DFT results

[r²SCAN] Mn5Pd6Au in Immm: states at Fermi level with spin-orbit coupling = 0.18 per eV per atom
[optB88-vdW] ordered KNa0.5Li0.5Te0.75Se0.25 in Fmm2: volume = 30.9 Å³/atom